When Ag2In2SeS3 in #6 is calculated with r²SCAN, the average distance d_avg from S to the 4 nearest atoms is 2.520 Å and the average distance d_avg from Se to the 4 nearest atoms is 2.718 Å.

When Sn4Hg2SeS2Te3 in #6 is calculated with HSE06, the average distance d_avg from S to the 4 nearest atoms is 2.801 Å and the average distance d_avg from Se to the 4 nearest atoms is 2.833 Å.